Calculated properties

With r²SCAN, we obtain for ordered Hf0.5Ti0.5SnC2 (P3m1, no. 156) a unit cell volume (8 atoms) of 122.7 Å³.